{"formula": "NbNiGe", "sg": "No. 62", "case": "(210) facet", "xc": "PET-MAD, on a structure that it relaxed and DFT didn't", "hydrogen adatom adsorption energy E_ad predicted by an ML potential on its own relaxed structure [eV]": -0.81}
{"formula": "NdNiSb", "sg": "No. 194", "case": "(101̄2) facet", "xc": "PET-MAD, on a structure that it relaxed and DFT didn't", "hydrogen adatom adsorption energy E_ad predicted by an ML potential on its own relaxed structure [eV]": -0.93, "carbon adatom adsorption energy E_ad predicted by an ML potential on its own relaxed structure [eV]": 1.95, "adsorption energy E_ads of CH₃ (structure optimized and energy computed with a machine-learning interatomic potential) [eV]": -0.24}